First-principles data

SnCdHg3S5 (space group No. 160)
functional: BLYP
unit cell volume (hexagonal axes, 30 atoms): 916.2 Å³
volume per atom: 30.54 Å³

BaRu2P2 (space group No. 139)
functional: PBEsol
unit cell volume (10 atoms): 192.5 Å³

Ba3OsSb2O6 (space group No. 164)
functional: CHGNet 0.3.0 (machine-learned potential)
unit cell volume: 222.8 Å³
number of atoms in the cell: 12

Ni5As4S2 (space group No. 164)
functional: r2SCAN
unit cell volume: 162.6 Å³
number of formula units Z: 1
volume per atom: 14.78 Å³